First-principles data

| Crystal | Space group | Case | Theory | Occupied surface-state level above the bulk VBM [eV] | Mean in-plane tensile surface stress [N/m] |
|---|---|---|---|---|---|
| double perovskite Sr$_2$ZnMoO$_6$(1 1 2) surface | No. 87 | outermost layer 2 O, subsurface O | r²SCAN | 0.39 | 0.3 |